crystal  symmetry  system  theory  Seebeck coefficient at 600 K (doping 1e+18 per cm³) [μV/K]  Seebeck coefficient at 600 K (doping 1e+19 per cm³) [μV/K]  Seebeck coefficient at 600 K (doping 1e+20 per cm³) [μV/K]  Seebeck coefficient at 600 K (doping 1e+21 per cm³) [μV/K]
InTaP2O8  C2/m  holes  r²SCAN + spin-orbit coupling  788  590  391  192